Computed values

Compound & Symmetry & Method & Remark & Result \\
\hline
LiN5Si3Zn & P21, No. 4 & HSE06 & - & unit-cell volume 197.2 Å³; number of formula units Z 2 \\
SnTiZr2 & P4/mmm, No. 123 & r²SCAN & - & unit-cell volume (4 atoms) 85.20 Å³ \\
Al2BiLaO6 & R3, No. 146 & MACE-MPA-0 (machine-learned potential) & - & unit-cell volume (hexagonal axes) 340.7 Å³; number of atoms in the cell 30 \\
Ag2CoNi3 & P3m1, No. 156 & PBEsol & - & unit-cell volume 75.51 Å³; number of formula units Z 1 \\
O4SiTi & P2, No. 3 & rigid-ion Morse (force field) & - & unit-cell volume 279.6 Å³; number of formula units Z 3 \\
α-PbO2-type O2Sn & Pbcn, No. 60 & PET-OMAD-S (machine-learned potential) & - & unit-cell volume 143.1 Å³; number of atoms in the cell 12 \\
ScSe3Y & Pnma, No. 62 & r2SCAN+rVV10 & - & unit-cell volume 464.8 Å³; number of formula units Z 4 \\
Cu3Au-type PbPd3 & - & PET-MAD-S 1.6 (machine-learned potential) & - & unit-cell volume 67.93 Å³; number of atoms in the cell 4 \\
CdSe2Sn & P-4m2, No. 115 & r²SCAN & - & unit-cell volume 263.1 Å³; number of formula units Z 2 \\
ordered Cd0.5Zn0.5S0.5Se0.5 & P3m1, No. 156 & PET-OMat-S (machine-learned potential) & - & unit-cell volume 99.39 Å³; number of atoms in the cell 4 \\
CoFeNiPt & Pmmm, No. 47 & PBEsol & - & unit-cell volume 47.64 Å³; number of formula units Z 1; volume per atom 11.91 Å³ \\
C3H6Br2Cu2N6 & P21/m, No. 11 & r2SCAN+rVV10 & - & unit-cell volume (38 atoms) 444.2 Å³ \\
Al2BeMnO6 & P21, No. 4 & r2SCAN+U & - & unit-cell volume (20 atoms) 169.6 Å³ \\
In3S2TeTl3 & P31m, No. 157 & r²SCAN & - & unit-cell volume (9 atoms) 267.4 Å³ \\
CuGa6Sr & P4/mmm, No. 123 & PBEsol & - & unit-cell volume (Z = 1) 148.6 Å³ \\
KAlSi & P63/mmc & vdW-DF3-opt2 & - & unit-cell volume (6 atoms) 167.5 Å³ \\
Ba3IrO6 & C2/m & PBEsol & not the ground state & unit-cell volume 328.2 Å³; number of atoms in the cell 20 \\
Tl3PS4 & Pnma & HSE06+D3 & - & unit-cell volume (32 atoms) 823.0 Å³ \\
ThSi2-type BaGe2 & - & PET-MAD-S 1.6 (machine-learned potential) & - & unit-cell volume 335.7 Å³; number of formula units Z 4 \\
Au3BaBi3 & P63/m, No. 176 & r2SCAN+rVV10 & - & unit-cell volume 391.0 Å³; number of atoms in the cell 14; volume per atom 27.93 Å³ \\
GaN3ScY & I4mm, No. 107 & r2SCAN+rVV10 & - & unit-cell volume 146.2 Å³; number of atoms in the cell 12; volume per atom 12.18 Å³ \\
La2YScO6 & Pm & PBE & - & unit-cell volume 167.6 Å³; number of atoms in the cell 10 \\
Al3GaN4 & P-43m, No. 215 & r²SCAN & - & unit-cell volume 85.23 Å³; number of formula units Z 1; volume per atom 10.65 Å³ \\
thiospinel CuS4Ti2 & - & r²SCAN & - & unit-cell volume 994.6 Å³; number of atoms in the cell 56; volume per atom 17.76 Å³ \\